Crystal & Space group & Theory & Result \\
\hline
Sc2RhGa3 & P6_3/mmc, hexagonal & r²SCAN & zz component of the Sc electric-field-gradient tensor in its principal axis system 0.60 ×10²¹ V/m²; Sc-site field-gradient asymmetry parameter 0.00; unsigned quadrupole coupling constant (QCC) of Sc 3.19 MHz; highest ν_NQR(Sc) 0.684 MHz; zz component of the Rh electric-field-gradient tensor in its principal axis system 3.54 ×10²¹ V/m²; Rh-site field-gradient asymmetry parameter 0.00 \\
FePd2Ag & R3m, rhombohedral & r²SCAN & zz component of the Fe electric-field-gradient tensor in its principal axis system -0.76 ×10²¹ V/m²; Fe-site field-gradient asymmetry parameter 0.00; zz component of the Ag electric-field-gradient tensor in its principal axis system -1.12 ×10²¹ V/m²; Ag-site field-gradient asymmetry parameter 0.00 \\
Nb4InB2P & P-6m2, hexagonal & r²SCAN & zz component of the In electric-field-gradient tensor in its principal axis system -20.9 ×10²¹ V/m²; In-site field-gradient asymmetry parameter 0.00; unsigned quadrupole coupling constant (QCC) of In 391 MHz; highest ν_NQR(In) 65.1 MHz; zz component of the B electric-field-gradient tensor in its principal axis system 0.08 ×10²¹ V/m²; B-site field-gradient asymmetry parameter 0.00 \\
ScCo2RhC & P4/mmm, tetragonal & r²SCAN & zz component of the Sc electric-field-gradient tensor in its principal axis system 0.83 ×10²¹ V/m²; Sc-site field-gradient asymmetry parameter 0.00; unsigned quadrupole coupling constant (QCC) of Sc 4.40 MHz; highest ν_NQR(Sc) 0.942 MHz; zz component of the Co electric-field-gradient tensor in its principal axis system -2.21 ×10²¹ V/m²; Co-site field-gradient asymmetry parameter 0.88 \\
ThRuAsN & P4/nmm & r²SCAN & zz component of the N electric-field-gradient tensor in its principal axis system 0.59 ×10²¹ V/m²; N-site field-gradient asymmetry parameter 0.00; unsigned quadrupole coupling constant (QCC) of N 0.293 MHz; highest ν_NQR(N) 0.220 MHz \\
TaMnAl & R-3m & r²SCAN & zz component of the Mn electric-field-gradient tensor in its principal axis system -3.05 ×10²¹ V/m²; Mn-site field-gradient asymmetry parameter 0.17; unsigned quadrupole coupling constant (QCC) of Mn 24.3 MHz; highest ν_NQR(Mn) 7.26 MHz \\
Na2Pb(OH)6 & R-3, rhombohedral & r²SCAN+rVV10 & zz component of the Na electric-field-gradient tensor in its principal axis system 0.30 ×10²¹ V/m²; Na-site field-gradient asymmetry parameter 0.00; unsigned quadrupole coupling constant (QCC) of Na 0.763 MHz; highest ν_NQR(Na) 0.382 MHz; zz component of the Pb electric-field-gradient tensor in its principal axis system 2.26 ×10²¹ V/m²; Pb-site field-gradient asymmetry parameter 0.00 \\
CaAu2O4 & I4_1/a, tetragonal & r²SCAN & zz component of the Ca electric-field-gradient tensor in its principal axis system 1.12 ×10²¹ V/m²; Ca-site field-gradient asymmetry parameter 0.00; unsigned quadrupole coupling constant (QCC) of Ca 1.10 MHz; highest ν_NQR(Ca) 0.237 MHz; zz component of the O electric-field-gradient tensor in its principal axis system -14.3 ×10²¹ V/m²; O-site field-gradient asymmetry parameter 0.59 \\
YCoB2 & Pnma, orthorhombic & r²SCAN & zz component of the B electric-field-gradient tensor in its principal axis system -0.77 ×10²¹ V/m²; B-site field-gradient asymmetry parameter 0.33; unsigned quadrupole coupling constant (QCC) of B 0.758 MHz; highest ν_NQR(B) 0.386 MHz \\
TiNiIrZn & I-4m2, tetragonal & r²SCAN & zz component of the Zn electric-field-gradient tensor in its principal axis system -0.48 ×10²¹ V/m²; Zn-site field-gradient asymmetry parameter 0.00; unsigned quadrupole coupling constant (QCC) of Zn 1.42 MHz; highest ν_NQR(Zn) 0.427 MHz \\
Sr12Pd6In & Im-3 & r²SCAN & zz component of the In electric-field-gradient tensor in its principal axis system 0.00 ×10²¹ V/m² \\
Cs4Ag2SbP & Amm2, orthorhombic & r²SCAN+rVV10 & zz component of the P electric-field-gradient tensor in its principal axis system -2.56 ×10²¹ V/m²; P-site field-gradient asymmetry parameter 0.90 \\
Y5Pd2Pt & I4/mcm, tetragonal & r²SCAN & zz component of the Pd electric-field-gradient tensor in its principal axis system 11.8 ×10²¹ V/m²; Pd-site field-gradient asymmetry parameter 0.25; unsigned quadrupole coupling constant (QCC) of Pd 189 MHz; highest ν_NQR(Pd) 55.9 MHz \\
CeMnNi4 & F-43m, cubic & r²SCAN & zz component of the Ce electric-field-gradient tensor in its principal axis system 0.00 ×10²¹ V/m²; zz component of the Mn electric-field-gradient tensor in its principal axis system 0.00 ×10²¹ V/m²; zz component of the Ni electric-field-gradient tensor in its principal axis system -3.42 ×10²¹ V/m²; Ni-site field-gradient asymmetry parameter 0.00; unsigned quadrupole coupling constant (QCC) of Ni 13.4 MHz; highest ν_NQR(Ni) 6.70 MHz \\
AgVP2O7 & P2_1/c, monoclinic & r²SCAN+U & zz component of the Ag electric-field-gradient tensor in its principal axis system -7.81 ×10²¹ V/m²; Ag-site field-gradient asymmetry parameter 0.14; zz component of the V electric-field-gradient tensor in its principal axis system -8.35 ×10²¹ V/m²; V-site field-gradient asymmetry parameter 0.16; unsigned quadrupole coupling constant (QCC) of V 10.5 MHz; highest ν_NQR(V) 2.24 MHz \\
Cs2LuP2S7 & C2 & r²SCAN+rVV10 & zz component of the Lu electric-field-gradient tensor in its principal axis system -12.8 ×10²¹ V/m²; Lu-site field-gradient asymmetry parameter 0.48; unsigned quadrupole coupling constant (QCC) of Lu 1076 MHz; highest ν_NQR(Lu) 225 MHz \\
scheelite-type YCrO4 & - & r²SCAN+U & zz component of the Y electric-field-gradient tensor in its principal axis system -1.53 ×10²¹ V/m²; Y-site field-gradient asymmetry parameter 0.00; zz component of the Cr electric-field-gradient tensor in its principal axis system -4.38 ×10²¹ V/m²; Cr-site field-gradient asymmetry parameter 0.00; unsigned quadrupole coupling constant (QCC) of Cr 15.9 MHz; highest ν_NQR(Cr) 7.95 MHz \\
CsEuBi & P4/nmm, tetragonal & r²SCAN+rVV10 & zz component of the Cs electric-field-gradient tensor in its principal axis system 0.34 ×10²¹ V/m²; Cs-site field-gradient asymmetry parameter 0.00; unsigned quadrupole coupling constant (QCC) of Cs 0.028 MHz; highest ν_NQR(Cs) 0.006 MHz; zz component of the Eu electric-field-gradient tensor in its principal axis system 5.72 ×10²¹ V/m²; Eu-site field-gradient asymmetry parameter 0.00 \\
Ba2Pt6SbP & C2/m, monoclinic & r²SCAN & zz component of the Ba electric-field-gradient tensor in its principal axis system -4.62 ×10²¹ V/m²; Ba-site field-gradient asymmetry parameter 0.96; unsigned quadrupole coupling constant (QCC) of Ba 26.4 MHz; highest ν_NQR(Ba) 15.1 MHz; zz component of the Sb electric-field-gradient tensor in its principal axis system -5.54 ×10²¹ V/m²; Sb-site field-gradient asymmetry parameter 0.66 \\
MnCo2PtN & P4/mmm, tetragonal & r²SCAN & zz component of the Mn electric-field-gradient tensor in its principal axis system -2.39 ×10²¹ V/m²; Mn-site field-gradient asymmetry parameter 0.00; unsigned quadrupole coupling constant (QCC) of Mn 19.0 MHz; highest ν_NQR(Mn) 5.71 MHz; zz component of the Co electric-field-gradient tensor in its principal axis system -1.74 ×10²¹ V/m²; Co-site field-gradient asymmetry parameter 0.68 \\
PdGeTeS2 & C2/m, monoclinic & r²SCAN+rVV10 & zz component of the Ge electric-field-gradient tensor in its principal axis system -3.92 ×10²¹ V/m²; Ge-site field-gradient asymmetry parameter 0.04; unsigned quadrupole coupling constant (QCC) of Ge 18.6 MHz; highest ν_NQR(Ge) 3.10 MHz; zz component of the Te electric-field-gradient tensor in its principal axis system 30.8 ×10²¹ V/m²; Te-site field-gradient asymmetry parameter 0.54 \\
Sc2ZrFe9 & R-3m, rhombohedral & r²SCAN & zz component of the Sc electric-field-gradient tensor in its principal axis system 0.51 ×10²¹ V/m²; Sc-site field-gradient asymmetry parameter 0.00; unsigned quadrupole coupling constant (QCC) of Sc 2.70 MHz; highest ν_NQR(Sc) 0.579 MHz; zz component of the Zr electric-field-gradient tensor in its principal axis system 7.33 ×10²¹ V/m²; Zr-site field-gradient asymmetry parameter 0.00 \\
Tl2Pt(IO3)6 & R-3, rhombohedral & r²SCAN & zz component of the Tl electric-field-gradient tensor in its principal axis system 3.92 ×10²¹ V/m²; Tl-site field-gradient asymmetry parameter 0.00; zz component of the I electric-field-gradient tensor in its principal axis system -54.5 ×10²¹ V/m²; I-site field-gradient asymmetry parameter 0.33; unsigned quadrupole coupling constant (QCC) of I 907 MHz; highest ν_NQR(I) 267 MHz \\
ZrTi3Zn & P-1, triclinic & r²SCAN & zz component of the Zr electric-field-gradient tensor in its principal axis system -3.95 ×10²¹ V/m²; Zr-site field-gradient asymmetry parameter 0.22; unsigned quadrupole coupling constant (QCC) of Zr 16.8 MHz; highest ν_NQR(Zr) 5.00 MHz \\
MnGa2I2Cl6 & C2/m, monoclinic & r²SCAN+U+rVV10 & zz component of the Mn electric-field-gradient tensor in its principal axis system -1.49 ×10²¹ V/m²; Mn-site field-gradient asymmetry parameter 0.60; unsigned quadrupole coupling constant (QCC) of Mn 11.9 MHz; highest ν_NQR(Mn) 3.36 MHz; zz component of the Ga electric-field-gradient tensor in its principal axis system -4.87 ×10²¹ V/m²; Ga-site field-gradient asymmetry parameter 0.44 \\
FeCoB2 & Pmc21 & r²SCAN & zz component of the Fe electric-field-gradient tensor in its principal axis system -3.19 ×10²¹ V/m²; Fe-site field-gradient asymmetry parameter 0.10; zz component of the Co electric-field-gradient tensor in its principal axis system 3.10 ×10²¹ V/m²; Co-site field-gradient asymmetry parameter 0.55; unsigned quadrupole coupling constant (QCC) of Co 31.5 MHz; highest ν_NQR(Co) 6.54 MHz \\
Hg3ZrS2Cl6 & P2_1/c, monoclinic & r²SCAN+rVV10 & zz component of the Zr electric-field-gradient tensor in its principal axis system 2.06 ×10²¹ V/m²; Zr-site field-gradient asymmetry parameter 0.31; unsigned quadrupole coupling constant (QCC) of Zr 8.78 MHz; highest ν_NQR(Zr) 2.59 MHz; zz component of the S electric-field-gradient tensor in its principal axis system -8.63 ×10²¹ V/m²; S-site field-gradient asymmetry parameter 0.15 \\
NbRuRhSn & I-4m2, tetragonal & r²SCAN & zz component of the Nb electric-field-gradient tensor in its principal axis system -1.90 ×10²¹ V/m²; Nb-site field-gradient asymmetry parameter 0.00; unsigned quadrupole coupling constant (QCC) of Nb 14.7 MHz; highest ν_NQR(Nb) 2.45 MHz; zz component of the Ru electric-field-gradient tensor in its principal axis system -2.99 ×10²¹ V/m²; Ru-site field-gradient asymmetry parameter 0.00 \\
Mg7PdIn2 & C2/c & r²SCAN & zz component of the Pd electric-field-gradient tensor in its principal axis system 2.25 ×10²¹ V/m²; Pd-site field-gradient asymmetry parameter 0.59; unsigned quadrupole coupling constant (QCC) of Pd 35.9 MHz; highest ν_NQR(Pd) 10.2 MHz; zz component of the In electric-field-gradient tensor in its principal axis system -8.76 ×10²¹ V/m²; In-site field-gradient asymmetry parameter 0.77 \\
Sc2Nb3Ge4 & P2_1/c, monoclinic & r²SCAN & zz component of the Sc electric-field-gradient tensor in its principal axis system 1.16 ×10²¹ V/m²; Sc-site field-gradient asymmetry parameter 0.79; unsigned quadrupole coupling constant (QCC) of Sc 6.17 MHz; highest ν_NQR(Sc) 1.24 MHz \\
Na2SnHBr5 & Cmc2_1, orthorhombic & r²SCAN+rVV10 & zz component of the Sn electric-field-gradient tensor in its principal axis system -8.28 ×10²¹ V/m²; Sn-site field-gradient asymmetry parameter 0.01; zz component of the H electric-field-gradient tensor in its principal axis system 1.72 ×10²¹ V/m²; H-site field-gradient asymmetry parameter 0.04; unsigned quadrupole coupling constant (QCC) of H 0.119 MHz; highest ν_NQR(H) 0.090 MHz \\
LuTiO3Cl & C2/m, monoclinic & r²SCAN & zz component of the Lu electric-field-gradient tensor in its principal axis system -23.8 ×10²¹ V/m²; Lu-site field-gradient asymmetry parameter 0.68; unsigned quadrupole coupling constant (QCC) of Lu 2012 MHz; highest ν_NQR(Lu) 410 MHz; zz component of the Ti electric-field-gradient tensor in its principal axis system -2.76 ×10²¹ V/m²; Ti-site field-gradient asymmetry parameter 0.68 \\